Simulation summary

We ran r²SCAN+rVV10 on Na2 S4 Sn1 Sr1 in Fmm2, #42 and found that its min ω_opt(Γ) is 51 cm^-1 and its ω_max(Γ) with LO–TO splitting is 382 cm^-1.

When K2 Pd1 S2 in Immm, #71 is calculated with r²SCAN+rVV10, the min ω_opt(Γ) is 94 cm^-1 and the ω_max(Γ) with LO–TO splitting is 344 cm^-1.

When Sc(IO3)3 in R-3 is calculated with r²SCAN+rVV10, the min ω_opt(Γ) is 68 cm^-1, the ω_max(Γ) with LO–TO splitting is 864 cm^-1 and the lowest principal static relative permittivity is 6.58.

We ran r²SCAN+rVV10 on Ge2 Pd1 S2 Se2 in P2/m, #10 and found that its min ω_opt(Γ) is 50 cm^-1 and its ω_max(Γ) with LO–TO splitting is 392 cm^-1.

We ran r²SCAN+rVV10 on CsPbF3 in R3c and found that its min ω_opt(Γ) is 64 cm^-1, its ω_max(Γ) with LO–TO splitting is 417 cm^-1 and its average frequency ω_avg of the polar lattice vibrations is 127 cm^-1.

When I2 Li4 Te1 in R-3m, #166 is calculated with r²SCAN+rVV10, the min ω_opt(Γ) is 37 cm^-1 and the ω_max(Γ) with LO–TO splitting is 353 cm^-1.

We ran r²SCAN+rVV10 on Bi2 Cs1 S4 Tl1 in Pm, #6 and found that its min ω_opt(Γ) is 38 cm^-1, its ω_max(Γ) with LO–TO splitting is 264 cm^-1 and its average frequency ω_avg of the polar lattice vibrations is 73 cm^-1.

When I1 Lu1 Te1 in P3m1, #156 is calculated with r²SCAN+rVV10, the min ω_opt(Γ) is 75 cm^-1 and the ω_max(Γ) with LO–TO splitting is 169 cm^-1.

We ran GGA-PBEsol on Ga2 Mg1 in P-62m, #189 and found that its min ω_opt(Γ) is 68 cm^-1 and its maximum zone-center phonon frequency without the nonanalytic correction is 214 cm^-1.

We ran r²SCAN+rVV10 on Au1 Li1 Se1 in Cmme, #67 and found that its min ω_opt(Γ) is 18 cm^-1 and its ω_max(Γ) with LO–TO splitting is 400 cm^-1.

When Bi2 Cs2 Pb1 Te5 in R3m, #160 is calculated with r²SCAN+rVV10, the min ω_opt(Γ) is 20 cm^-1, the ω_max(Γ) with LO–TO splitting is 142 cm^-1 and the average frequency ω_avg of the polar lattice vibrations is 59 cm^-1.

When As2 Au3 Cs1 Rb2 in R-3m, #166 is calculated with r²SCAN+rVV10, the min ω_opt(Γ) is 45 cm^-1 and the ω_max(Γ) with LO–TO splitting is 231 cm^-1.